Calculated properties

Formula; Symmetry; Functional; Calculated electronic band gap [eV]
Sr2BaBr6; P-31m, #162; HSE06; 5.72